Calculated properties

crystal; symmetry; functional; result
Cu4Si2TeSe5; Cm; PET-MAD-S 1.6 (machine-learned potential); "unit cell volume 518.2 Å³; number of formula units Z 2"
ScPd15Cu4; P4/mmm; revTPSS; unit cell volume (20 atoms) 282.6 Å³
Hg3Xe; P63/mmc; HSE06+D3; cell volume V (8 atoms) 313.5 Å³
trigonal ZnHgTe2; P3m1, #156; SevenNet-l3i5 (machine-learned potential); "unit cell volume 265.6 Å³; number of formula units Z 2"